First-principles data

r2SCAN meta-GGA run on LaNiRhGe2 (I-4m2) finished: E_above_hull = 74 meV per atom, atomisation energy per atom = 5.15 eV atom⁻¹, DOS(EF) = 0.51 per eV per atom, unenhanced Sommerfeld coefficient γ = 6.05 mJ/(mol K²), calculated density = 8.15 g/cm3
r2SCAN meta-GGA run on UPa2La3N6 (C2/m) finished: E_above_hull = 5 meV per atom, atomisation energy per atom = 6.59 eV atom⁻¹, DOS(EF) = 0.47 per eV per atom, unenhanced Sommerfeld coefficient γ = 13.4 mJ/(mol K²), calculated density = 10.04 g/cm3, DFT+SOC formation energy = -1.720 eV atom⁻¹
r2SCAN meta-GGA run on Pd2NdSi (Pnma) finished: E_above_hull = 0.0 meV per atom, DOS(EF) = 0.41 per eV per atom, unenhanced Sommerfeld coefficient γ = 3.84 mJ/(mol K²), calculated density = 8.64 g/cm3
r2SCAN meta-GGA run on MgScGe (P-62m) finished: E_above_hull = 62 meV per atom, atomisation energy per atom = 3.79 eV atom⁻¹, DOS(EF) = 0.34 per eV per atom, unenhanced Sommerfeld coefficient γ = 2.40 mJ/(mol K²), calculated density = 4.00 g/cm3
r2SCAN meta-GGA run on NiPdCuZn (F-43m) finished: E_above_hull = 81 meV per atom, atomisation energy per atom = 3.75 eV atom⁻¹, DOS(EF) = 0.20 per eV per atom, unenhanced Sommerfeld coefficient γ = 1.88 mJ/(mol K²), calculated density = 9.82 g/cm3
r2SCAN meta-GGA run on Rh5Ca2B4 (Fmmm) finished: E_above_hull = 4 meV per atom, atomisation energy per atom = 5.80 eV atom⁻¹, DOS(EF) = 0.38 per eV per atom, unenhanced Sommerfeld coefficient γ = 9.9 mJ/(mol K²), calculated density = 7.08 g/cm3
r2SCAN meta-GGA run on Rh2TaCa (P4/mmm) finished: E_above_hull = 0.0 meV per atom, atomisation energy per atom = 5.76 eV atom⁻¹, DOS(EF) = 0.68 per eV per atom, unenhanced Sommerfeld coefficient γ = 6.40 mJ/(mol K²), calculated density = 9.68 g/cm3, DFT+SOC formation energy = -0.528 eV atom⁻¹
r2SCAN meta-GGA run on Ga2Au3Ag4 (C2/m) finished: E_above_hull = 56 meV per atom, atomisation energy per atom = 3.12 eV atom⁻¹, DOS(EF) = 0.25 per eV per atom, unenhanced Sommerfeld coefficient γ = 5.31 mJ/(mol K²), calculated density = 12.6 g/cm3, DFT+SOC formation energy = -0.071 eV atom⁻¹
r2SCAN meta-GGA run on Ga6Mg5 (P63/mcm) finished: E_above_hull = 68 meV per atom, atomisation energy per atom = 2.42 eV atom⁻¹, DOS(EF) = 0.36 per eV per atom, unenhanced Sommerfeld coefficient γ = 9.2 mJ/(mol K²), calculated density = 4.22 g/cm3
r2SCAN+rVV10 run on PuCa5Te6 (C2/m) finished: E_above_hull = 24 meV per atom, atomisation energy per atom = 4.31 eV atom⁻¹, DOS(EF) = 0.38 per eV per atom, unenhanced Sommerfeld coefficient γ = 10.8 mJ/(mol K²), calculated density = 5.22 g/cm3, DFT+SOC formation energy = -1.796 eV atom⁻¹
r2SCAN meta-GGA run on Ga2Ru2Sc (P4/mbm) finished: E_above_hull = 18 meV per atom, atomisation energy per atom = 4.99 eV atom⁻¹, DOS(EF) = 0.33 per eV per atom, unenhanced Sommerfeld coefficient γ = 3.90 mJ/(mol K²), calculated density = 8.49 g/cm3
r2SCAN meta-GGA run on Zn4Ag5Cu2 (C2/m) finished: E_above_hull = 66 meV per atom, atomisation energy per atom = 2.55 eV atom⁻¹, DOS(EF) = 0.26 per eV per atom, unenhanced Sommerfeld coefficient γ = 6.8 mJ/(mol K²), calculated density = 9.34 g/cm3
r2SCAN meta-GGA run on Sr5Ir6O18 (Im-3) finished: E_above_hull = 148 meV per atom, atomisation energy per atom = 5.13 eV atom⁻¹, DOS(EF) = 0.46 per eV per atom, unenhanced Sommerfeld coefficient γ = 31.3 mJ/(mol K²), calculated density = 7.77 g/cm3, DFT+SOC formation energy = -1.615 eV atom⁻¹
r2SCAN meta-GGA run on GaAu4Y5 (P4/mmm) finished: E_above_hull = 55 meV per atom, atomisation energy per atom = 4.58 eV atom⁻¹, DOS(EF) = 0.54 per eV per atom, unenhanced Sommerfeld coefficient γ = 12.7 mJ/(mol K²), calculated density = 9.40 g/cm3, DFT+SOC formation energy = -0.884 eV atom⁻¹
r2SCAN+rVV10 run on Cu2GeTe2 (C2/c) finished: E_above_hull = 133 meV per atom, atomisation energy per atom = 3.43 eV atom⁻¹, DOS(EF) = 0.014 per eV per atom, unenhanced Sommerfeld coefficient γ = 0.15 mJ/(mol K²), calculated density = 6.36 g/cm3, DFT+SOC formation energy = 0.046 eV atom⁻¹
r2SCAN+rVV10 run on Ge5Te6 (C2/m) finished: E_above_hull = 53 meV per atom, atomisation energy per atom = 3.22 eV atom⁻¹, DOS(EF) = 0.54 per eV per atom, unenhanced Sommerfeld coefficient γ = 14.0 mJ/(mol K²), calculated density = 6.34 g/cm3, DFT+SOC formation energy = -0.007 eV atom⁻¹
r2SCAN meta-GGA run on Al5CuPtBa (Imm2) finished: E_above_hull = 2 meV per atom, atomisation energy per atom = 4.28 eV atom⁻¹, DOS(EF) = 0.28 per eV per atom, unenhanced Sommerfeld coefficient γ = 5.20 mJ/(mol K²), calculated density = 5.71 g/cm3, DFT+SOC formation energy = -0.577 eV atom⁻¹
r2SCAN meta-GGA run on Mn6GeSi (P4/mmm) finished: E_above_hull = 0.0 meV per atom, atomisation energy per atom = 3.71 eV atom⁻¹, DOS(EF) = 0.43 per eV per atom, unenhanced Sommerfeld coefficient γ = 8.16 mJ/(mol K²), calculated density = 7.19 g/cm3
r2SCAN meta-GGA run on InAuPdMg (F-43m) finished: E_above_hull = 30 meV per atom, atomisation energy per atom = 3.47 eV atom⁻¹, DOS(EF) = 0.28 per eV per atom, unenhanced Sommerfeld coefficient γ = 2.60 mJ/(mol K²), calculated density = 10.5 g/cm3, DFT+SOC formation energy = -0.568 eV atom⁻¹
r2SCAN meta-GGA run on Sn3Sc10Sb3 (P-62m) finished: E_above_hull = 2 meV per atom, atomisation energy per atom = 4.47 eV atom⁻¹, DOS(EF) = 0.73 per eV per atom, unenhanced Sommerfeld coefficient γ = 27.5 mJ/(mol K²), calculated density = 5.26 g/cm3, DFT+SOC formation energy = -0.861 eV atom⁻¹
r2SCAN meta-GGA run on Pb4Os6O19 (I23) finished: E_above_hull = 2 meV per atom, atomisation energy per atom = 5.15 eV atom⁻¹, DOS(EF) = 0.12 per eV per atom, unenhanced Sommerfeld coefficient γ = 8.4 mJ/(mol K²), calculated density = 9.66 g/cm3, DFT+SOC formation energy = -1.175 eV atom⁻¹
r2SCAN meta-GGA run on Zr5Te (C2/m) finished: E_above_hull = 132 meV per atom, atomisation energy per atom = 5.37 eV atom⁻¹, DOS(EF) = 0.93 per eV per atom, unenhanced Sommerfeld coefficient γ = 13.20 mJ/(mol K²), calculated density = 7.06 g/cm3, DFT+SOC formation energy = -0.250 eV atom⁻¹
r2SCAN meta-GGA run on Ir5Cr2Mo (Fmm2) finished: E_above_hull = 36 meV per atom, atomisation energy per atom = 6.30 eV atom⁻¹, DOS(EF) = 0.54 per eV per atom, unenhanced Sommerfeld coefficient γ = 10.24 mJ/(mol K²), calculated density = 17.21 g/cm3, DFT+SOC formation energy = -0.269 eV atom⁻¹
r2SCAN meta-GGA run on ZnPd3Sr2As4 (P-4m2) finished: E_above_hull = 41 meV per atom, atomisation energy per atom = 3.68 eV atom⁻¹, DOS(EF) = 0.27 per eV per atom, unenhanced Sommerfeld coefficient γ = 6.4 mJ/(mol K²), calculated density = 7.09 g/cm3